Computed values

We ran r2SCAN on YC6 [R-3m, no. 166] (on the lattice of CaC6) and found that its mean nearest-neighbor separation is 1.616 Å and its avg. NN distance at the Y site (12 neighbors) is 2.656 Å.
When KEuPdO3 [C2/m, no. 12] is calculated with r2SCAN, the elastic tensor component C46 is 4.0 GPa.
When free holes in LaRhC2 [P41, no. 76] is calculated with r²SCAN+SOC (remark: The undoped crystal's own electrons and holes change the coefficient by 10 μV/K or more up to 10²⁰ per cm³ at 300 K, up to 10²⁰ at 600 K and up to 10²¹ at 900 K, and the second set's often at heavier doping and lower temperature too. Those values hang on the gap, and on giving electrons and holes the same relaxation time. r2SCAN can close a real gap. HSE06 gives these bands a gap of 0.19 eV), the highest power factor normalised by the relaxation time at 300 K is 12 ×10¹⁰ W/(m K² s), the highest power factor normalised by the relaxation time at 600 K is 19 ×10¹⁰ W/(m K² s) and the highest power factor normalised by the relaxation time at 900 K is 21 ×10¹⁰ W/(m K² s).
When MnFe6Ga [P-6m2, no. 187] is calculated with r2SCAN, the magnetic polarization J is 1.22 T and the spin polarisation at the Fermi level is -50 %.
We ran r²SCAN+DMFT at 600 K with a fixed double counting on Zr2MoMn2Fe [Cmcm, no. 63] (double counting: fixed, bands: r2scan, kelvin: 600) and found that its magnetic-ion contribution to the states at the poorer edge of the DMFT gap (0 if there is no gap or a wide band sets it) is 0.00 %.
We ran HSE06 on a random substitutional alloy of Hf0.381Sn0.619O2 [P42/mnm, no. 136] and found that its calculated band gap with SOC is 3.92 eV and its calculated bandgap bowing coefficient b is -0.08 eV.
When the MoSSe/W0.5Mo0.5S2 vdW heterojunction is calculated with r²SCAN+rVV10 with HSE06 band edges, the CBO (MoSSe − W0.5Mo0.5S2) is 0.338 eV.
When Li2Ac3Tl4 [C2/m, no. 12] is calculated with r2SCAN, the magnetic polarization J is 0.031 T and the spin polarisation at the Fermi level is 38 %.